DFT results

We ran r²SCAN on orthorhombic TaRuSi (space group #46) and found that its unit cell volume is 524.0 Å³ and its number of atoms in the cell is 36.
We ran HSE on tetragonal TiNi₂In (space group #123) and found that its unit cell volume is 57.13 Å³, its number of formula units Z is 1 and its volume per atom is 14.28 Å³.
We ran HSE on trigonal KNa₅O₃ (space group #156) and found that its unit cell volume is 141.2 Å³ and its number of atoms in the cell is 9.
When tetragonal CdSnO₂ (space group #99) is calculated with LDA, the unit cell volume is 64.42 Å³, the number of atoms in the cell is 4 and the volume per atom is 16.11 Å³.
We ran r2SCAN+rVV10 on orthorhombic CaRh₄P₂ (space group #65) and found that its unit cell volume is 210.6 Å³ and its number of atoms in the cell is 14.
When Pt8Ga (space group I4/mmm) is calculated with GGA-PBEsol, the unit cell volume is 268.0 Å³ and the number of formula units Z is 2.
When monoclinic In₂ZnGeN₄ (space group #6) is calculated with GGA-PBEsol, the unit cell volume is 107.9 Å³ and the number of formula units Z is 1.
We ran PBE+D3(BJ) on monoclinic BiSbSeTe₂ (space group #10) and found that its unit cell volume is 307.7 Å³, its number of atoms in the cell is 10 and its volume per atom is 30.77 Å³.
We ran r²SCAN on rhombohedral LuMnFe₂ (space group #160) and found that its unit cell volume (hexagonal axes, Z = 9) is 557.3 Å³ and its volume per atom is 15.48 Å³.
We ran PET-MAD-S 1.6 (machine-learned potential) on tetragonal CsAgPo (space group #129) and found that its unit cell volume is 228.0 Å³, its number of atoms in the cell is 6 and its volume per atom is 37.99 Å³.
We ran SevenNet-l3i5 (machine-learned potential) on Rb2TeO2F4 (space group I4/m) and found that its unit cell volume (18 atoms) is 374.3 Å³ and its volume per atom is 20.80 Å³.
When monoclinic ZrTiHfS₆ (space group #8) is calculated with r2SCAN+rVV10, the unit cell volume is 388.0 Å³ and the number of atoms in the cell is 18.
When cubic NiZnAs (space group #215) is calculated with r²SCAN, the unit cell volume is 172.6 Å³ and the number of atoms in the cell is 12.
We ran GGA-PBEsol on orthorhombic Ti₄Be₂ZnB₄ (space group #65) and found that its unit cell volume is 224.0 Å³, its number of formula units Z is 2 and its volume per atom is 10.18 Å³.
We ran PET-MAD-S 1.6 (machine-learned potential) on monoclinic B₄N₃P (space group #8) and found that its unit cell volume is 117.9 Å³, its number of atoms in the cell is 16 and its volume per atom is 7.368 Å³.
We ran GGA-PBEsol on tetragonal WMoSn (space group #139) and found that its unit cell volume (12 atoms) is 220.5 Å³.